First-principles data

According to r2SCAN+rVV10, CsRbGeSeS₂ (C2/m) has an electron mass (at 18° from the normal to the bc plane) of 0.94 m_e, an electron mass (along b) of 1.5 m_e and an electron mass (at 18° from c) of 3.5 m_e.
According to PBE0, Si on Zr's site next to Y on Zr's site in monoclinic ZrO2 (P21/c) (remark: the host may rearrange around Si_Zr–Y_Zr(+1)) has a transition level above valence band (+1/0) of 0.94 eV.
At the r2SCAN+rVV10 level, C₄H₈AgNO₄S₂ (P2₁/c) shows an electrons per atom (filled shells, Ag 4d) of 9.9, a band centre from the valence band top (filled shells, Ag 4d) of -2.63 eV, an electrons per atom (filled shells, C 2p) of 2.8, a band centre from the valence band top (filled shells, C 2p) of -6.22 eV, an electrons per atom (filled shells, O 2p) of 4.5 and a band centre from the valence band top (filled shells, O 2p) of -4.39 eV.
According to r2SCAN0, B₂NP (Pmn2₁) (-2.25% [010] uniaxial strain) has a calculated band gap of 2.24 eV.
According to r2SCAN+rVV10, the (2 2 1) facet of L12 ZrIr₃ (Pm3̄m) has a surface energy of 3.25 J/m².
According to r2SCAN, Cr₅RhIr₆ (Immm) has a formation energy of -0.24 eV per atom.
At the r2SCAN level, Mn₈CoNi₃Al₄ (P4̄3m) shows a density of 6.35 g/cm³, an energy above competing phases of 37 meV/atom, a cohesive energy of 3.99 eV/atom and a states at Fermi level of 0.48 per eV per atom.
According to r2SCAN, Co₆IrPt (P6̄m2) has a states at the Fermi level of 0.79 per eV per atom.
According to r2SCAN+rVV10, SiO₂ glass (remark: a learned potential made the glass) has a harmonic heat capacity (500 K) of 0.968 J/(g K) and a harmonic heat capacity (600 K) of 1.03 J/(g K).
At the r2SCAN level, the (1 1 1) facet of β-MnNi (terminated by a half-occupied layer of Ni over Mn) shows a work function of 4.01 eV.
According to r2SCAN, LaAg₂O₄ (C2/c) (T = 300 K) has a frequency below which heat is carried in 100 nm grains (50%) of 72 cm-1 and a frequency below which heat is carried in 100 nm grains (90%) of 156 cm-1.
According to r2SCAN, HfPd₂Au₄ (C2/m) has an interband ε2 (3 eV) of 15 and an interband ε2 (5 eV) of 7.6.
According to r2SCAN+rVV10, the (10-1) surface of Sr3Zn2Bi4 (C2/m) has a work function of 3.67 eV.
According to N12-SX, the (1 1 0) facet of BaSrSi (F4̄3m) (5.5 Å slab) has a surface electron affinity of 1.72 eV.
At the r2SCAN level, Ru₂Rh₅Pt₂ (P1̄) shows an absorption of a small sphere in water (400 to 700 nm) of 6.3 μm²/μm³ and an absorption of a small sphere in water (700 to 1350 nm) of 1.4 μm²/μm³.
At the r2SCAN+U+rVV10 level, MnPdCl₆ (P3̄1m) shows a quadrupole coupling size (Cl) of 51.1 MHz and a highest NQR line (Cl) of 26.3 MHz.
At the r2SCAN+rVV10 level, a hexagonal TaSi₂(0001)/rhombohedral ZnSnF₆(011̄2) stack shows a shortest distance across of 1.78 Å and an interface dipole of -1.76 eV.
According to r2SCAN, Sc₃TaPt₁₂ (P4/mmm) has a formation energy of -1.05 eV per atom.
At the r2SCAN level, YPd₂Sn (Fm3̄m) shows a coherence length without defects in r2SCAN of 32 nm and a spread of the superconducting gap over the Fermi surface in r2SCAN of 52 %.
At the r2SCAN level, Ta₂Ge (Pnma) shows a volume of 16.8 Å³ per atom.
According to HSE06, CaCo₂SbN (Cmcm) has a calculated band gap of 0.00 eV.
According to PET-OMat-S (machine-learned potential), L12 Ni₃Co (Pm3̄m) has a lowest optical phonon at the zone centre (negative if imaginary) of 202.3 cm⁻¹.
According to HSE06, B2 ZrZn (remark: doubtful: it includes the strain energy of another functional's geometry) has a formation energy of -0.30 eV per atom.
At the r2SCAN level, MgCd₄Hg₃Se₈ (P3m1) shows a mean electron effective mass of 0.05 electron masses.